Computed values

## cubic CrRbBr3 in No. 221
r2SCAN+rVV10 results
calculated energy band gap: 0.00 eV

## monoclinic Bi2RbCsO4 in No. 5
DFT-HSE06 results
calculated energy band gap: 3.26 eV

## GaP in P-6m2
HSE03 results
calculated energy band gap: 0.00 eV
experimental value: GaP (phase not stated): band gap = 2.26 eV (indirect, approximate)

## LuCo3B2 in P6/mmm
r2SCAN+rVV10 results
calculated energy band gap: 0.00 eV
experimental value: band gap = 0 eV (a metal, no gap)

## trigonal Zn2HgCdS4 in No. 156
SCAN results
calculated energy band gap: 0.96 eV

## tetragonal Ti2TaBa3O9 in No. 123
LAK results
calculated energy band gap: 0.00 eV

## cubic ordered Na0.5Li0.5F in No. 227
an optimally tuned hybrid results
calculated energy band gap: 13.44 eV

## baddeleyite-type HfO2, (010)-oriented surface, film thickness 7.8 Å
HSE06@PBE results
calculated energy band gap: 3.41 eV
experimental value: bulk HfO2 (monoclinic, P21/c): band gap = 6.0 eV (approximate)

## KCuTe in P4/nmm
DFT-HSE06 results
calculated energy band gap: 1.81 eV

## wolframite TaInO4, start: r²SCAN
GW (G0W0@r2SCAN) results
calculated energy band gap: 5.66 eV

## calcite-type ScBO3 in No. 167
DFT (LDA) results
calculated energy band gap: 4.18 eV

## rhombohedral VTiCl6 in No. 148
DFT-PBE results
calculated energy band gap: 0.00 eV